Computed values

formula	symmetry	theory	remark	net magnetic moment [μB/formula unit]
ThGd	Pm-3m	PBEsol+U	not the ground state	7.50
Co3PtN	Pm-3m	r²SCAN+rVV10	-	5.57
IrCoGa2	P4/mmm	r2SCAN	other calculations of this phase find no net moment	0.59
Cr2Pt3	I4/mmm	PBEsol	doubtful; another spin order may be lower	0.65
V3SSe5	Cm	rev-vdW-DF2	another spin order may be lower	2.45
KV6Si8O24	C2/m	r2SCAN	the magnetic order is undecided	3.04
Fe3Sn	P6_3/mmc	WC	-	6.82
CeCo3Ag2	P6/mmm	PBE	doubtful; another spin order may be lower	2.98
Bi3AsS6	P21/m	r2SCAN	-	0.00
Ni2In-type Mg2Si	-	PBE	-	0.00
ZnAl10O16	R3m	r2SCAN	-	0.00
In3Mo15S19	P2_1/m	r2SCAN	the magnetic order is undecided	0.42
Fe2CoNi	P4/mmm	PBEsol	-	7.70
Cs2Pd2CrS4	Cmcm	PBE	-	0.00
SrYbSc2O5	Cmcm	PBE	-	0.00
Ge20Si3	Pm-3n	r2SCAN	-	0.00
TiMnO4	I-4m2	r²SCAN-L	-	3.0
Ta12Nb3Hg3N7	P-31m	r2SCAN	-	0.00
Pb3Co2Ge4O14	P1	PBE+U	another spin order may be lower	8.00
U2RhC2	I4/mmm	PBE	-	2.09
CdZnF4	I4_1/amd	r2SCAN	-	0.00
LaMnCuP2	F222	SOGGA	another spin order may be lower	1.72
Cs2Cd(CO3)2	R-3m	HSE06	-	0.00
MoRe3C2	P-6m2	r2SCAN	-	0.00